First-principles data

crystal & space group & method & remark & result \\
\hline
PtAu2In & No. 119 & mBEEF & - & unit cell volume (Z = 2) 135.7 Å³ \\
KZr30Ge6Si2N10Te4 & No. 38 & DFT (r2SCAN) & - & unit cell volume (106 atoms) 2015 Å³ \\
LaAsTe & No. 62 & r²SCANh & - & unit cell volume 345.8 Å³; number of formula units Z 4 \\
K4Ag2AsBi & Amm2 & PET-MAD-S 1.6+D3(BJ) (machine-learned potential) & - & cell volume V (Z = 2) 505.7 Å³ \\
IrO2 & P42/mnm & DFT (PBEsol) & - & cell volume 63.05 Å³; number of formula units Z 2; volume per atom 10.51 Å³ \\
1T-TiSe2 & - & optB86b-vdW & - & conventional cell volume (Z = 1) 64.44 Å³; volume per atom 21.48 Å³ \\
Sb3Se4 & No. 12 & optB86b-vdW & - & conventional cell volume (14 atoms) 389.6 Å³ \\
AgSbO3 & No. 227 & PBE0 & - & volume of the unit cell 1088 Å³; number of formula units Z 16 \\
WNi & No. 63 & DFT (PBEsol) & - & volume of the conventional unit cell 103.2 Å³; number of atoms in the cell 8; volume per atom 12.91 Å³ \\
Zr3Sc3Ru2Pt4 & No. 139 & MACE-MPA-0 (machine-learned potential) & - & unit cell volume (Z = 2) 434.0 Å³; volume per atom 18.08 Å³ \\
Rb2NaAgTiSe4 & C222 & DFT (r2SCAN) & - & cell volume 569.6 Å³; number of formula units Z 2 \\
Sr6SnS8 & No. 225 & TM & - & unit cell volume (60 atoms) 1686 Å³ \\
Co2B3 & P63/mmc & WC & - & unit cell volume (10 atoms) 78.55 Å³ \\
Hf2GeN4 & No. 122 & PET-OMAD-S+D3(BJ) (machine-learned potential) & - & unit cell volume (Z = 4) 342.8 Å³ \\
KAuS & No. 63 & DFT (r2SCAN) & - & unit cell volume 330.9 Å³; number of atoms in the cell 12 \\
Cr4Al11 & No. 2 & MACE-MPA-0 (machine-learned potential) & - & volume of the conventional unit cell 220.1 Å³; number of atoms in the cell 15 \\
PtSe & No. 216 & PET-MAD-S 1.6 (machine-learned potential) & - & unit cell volume 179.3 Å³; number of formula units Z 4; volume per atom 22.42 Å³ \\
Nb & - & rSCAN & - & conventional cell volume 35.89 Å³; number of atoms in the cell 2 \\
LaScTa2O8 & I-4 & DFT (PBE) & - & unit-cell volume 306.1 Å³; number of formula units Z 2; volume per atom 12.76 Å³ \\
CaHg7Zn24Se32 & No. 8 & HSEsol & - & unit-cell volume (Z = 2) 3053 Å³; volume per atom 23.85 Å³ \\
BaGa5 & No. 191 & MACE-MPA-0 (machine-learned potential) & - & volume of the unit cell (6 atoms) 140.9 Å³; volume per atom 23.48 Å³ \\
Zr3Rh4Cd2 & I4/mmm & r²SCAN+rVV10 & - & conventional cell volume (18 atoms) 316.1 Å³; volume per atom 17.56 Å³ \\
Fr2AsIBr4 & No. 107 & PET-MAD-S 1.6 (machine-learned potential) & - & volume of the unit cell 666.8 Å³; number of atoms in the cell 16 \\
Pd5Au & No. 123 & hybrid DFT (HSE06) & doubtful: it relaxed to a cell whose proportions differ from the given one's by over 8% & volume of the conventional unit cell 92.18 Å³; number of atoms in the cell 6 \\
Mg6CdZnSe8 & No. 12 & DFT (PBE) & - & conventional cell volume 674.5 Å³; number of atoms in the cell 32; volume per atom 21.08 Å³ \\
LaAg2Zn2 & No. 139 & DFT (PBEsol) & - & unit-cell volume (Z = 2) 200.7 Å³ \\
Si5C3 & No. 8 & DFT (r2SCAN) & - & unit-cell volume (16 atoms) 202.7 Å³ \\
Mo15As11 & No. 8 & DFT (r2SCAN) & - & unit cell volume (Z = 2) 900.1 Å³ \\
HfTaSiGe & No. 11 & DFT (PBEsol) & - & cell volume 131.8 Å³; number of atoms in the cell 8 \\
Ag3PdAu2Sn8 & No. 6 & PET-MAD-S 1.6 (machine-learned potential) & - & unit cell volume 328.8 Å³; number of atoms in the cell 14 \\
L21 FeCo2In & - & DFT (r2SCAN) & - & volume of the conventional unit cell (Z = 4) 209.7 Å³ \\
Ra2CuHg & R3m & DFT (r2SCAN) & - & volume of the unit cell (hexagonal axes) 519.8 Å³; number of formula units Z 3; volume per atom 43.32 Å³ \\